## diamond-cubic C, Cu diffusing interstitially, neutral charge state, unpaired electrons: 1
RPA+ on r2SCAN's orbitals results
remark: The program warned of lost_moment
migration barrier (in all three dimensions): 0.20 eV

## Ge, Ga diffusing interstitially, 1+ charge state
HSE results
migration barrier (in all three dimensions): 1.23 eV

## 4H-SiC, F diffusing interstitially, 1+ charge state
HSE results
remark: this method missed its lab check
migration barrier (within the (0 0 1) plane): 2.15 eV

## bixbyite Y₂O₃, vacancy-assisted diffusion of substitutional Be on Y sites, 4- charge state
HSE results
remark: The guest and the vacancy have formal charges of one sign, so they may repel, and be kept together only by the definition
migration barrier (in all three dimensions): 2.42 eV